Crystal & Space group & Theory & Result \\
\hline
MgAg$_{7}$Zn$_{2}$Sb$_{2}$ & Cmmm, No. 65 & r²SCAN & hyperbolic bandwidth 0.00 eV; mean imaginary dielectric constant ε₂ due to interband transitions at wavelengths of 800 to 2500 nm 48 \\
PdPtAgIn & F-43m & r²SCAN & mean Pd Bader volume 16.8 Å3; mean Pt Bader volume 19.9 Å3; mean Ag Bader volume 15.3 Å3; mean In Bader volume 14.8 Å3 \\